First-principles data

## InGeTe (R-3m)
r2SCAN meta-GGA results
unit-cell volume (hexagonal axes, 18 atoms): 580.7 Å³